Simulation summary

Calculations on monoclinic As1 S2 Sn6 Te3 in C2/m with r2SCAN+rVV10 yield a 5s orbital population per Sn atom (occupied states) of 1.8, a DOS-weighted average of E − E_F over occupied Sn 5s states of -6.19 eV, a 5p orbital population per Sn atom (occupied states) of 1.9, a 4s orbital population per As atom (occupied states) of 1.7, a DOS-weighted average of E − E_F over occupied As 4s states of -10.74 eV and a 4p orbital population per As atom (occupied states) of 3.6. Calculations on cubic intermetallic V₆CoSn in Pm-3 with r²SCAN yield a 5p orbital population per Sn atom (occupied states) of 3.2 and a DOS-weighted average of E − E_F over occupied Sn 5p states of -3.80 eV. Calculations on hexagonal Mg₂Ir₁₂P₇ (magnesium iridium phosphide) in P-6 with r²SCAN yield a 5d orbital population per Ir atom (occupied states) of 8.0, a DOS-weighted average of E − E_F over occupied Ir 5d states of -3.91 eV, a 3p orbital population per P atom (occupied states) of 3.5 and a DOS-weighted average of E − E_F over occupied P 3p states of -6.58 eV. Calculations on Mn3FeGe2 in Ibam with r²SCAN yield a 3d orbital population per Mn atom (occupied states) of 5.7, a DOS-weighted average of E − E_F over occupied Mn 3d states of -2.99 eV, a 3d orbital population per Fe atom (occupied states) of 6.8, a DOS-weighted average of E − E_F over occupied Fe 3d states of -2.83 eV, a 4s orbital population per Ge atom (occupied states) of 1.5 and a DOS-weighted average of E − E_F over occupied Ge 4s states of -9.58 eV. With r2SCAN+rVV10, we obtain for triclinic Cs1 Na1 S3 Si1 in P-1 a 5p orbital population per Cs atom (occupied states) of 6.0, a centre of gravity of the occupied Cs 5p states with respect to the top of the valence band of -7.49 eV, a 3p orbital population per Si atom (occupied states) of 2.2, a 3p orbital population per S atom (occupied states) of 4.9 and a centre of gravity of the occupied S 3p states with respect to the top of the valence band of -1.80 eV. Calculations on tetragonal Ce1 I1 O1 in P4/nmm with r2SCAN+rVV10 yield a 5p orbital population per I atom (occupied states) of 5.3 and a centre of gravity of the occupied I 5p states with respect to the top of the valence band of -3.61 eV. With r2SCAN+U+rVV10, we obtain for monoclinic Al₂TiCl₈ (aluminum titanium chloride) in P2₁/c a 3p orbital population per Al atom (occupied states) of 1.4, a 3d orbital population per Ti atom (occupied states) of 2.6, a centre of gravity of the occupied Ti 3d states with respect to the top of the valence band of -1.14 eV, a 3p orbital population per Cl atom (occupied states) of 5.4 and a centre of gravity of the occupied Cl 3p states with respect to the top of the valence band of -3.96 eV. Calculations on monoclinic Na₂PbNpBr₈ (sodium lead neptunium bromide) in P2/m with r2SCAN+U yield a 4p orbital population per Br atom (occupied states) of 5.4 and a centre of gravity of the occupied Br 4p states with respect to the top of the valence band of -2.01 eV.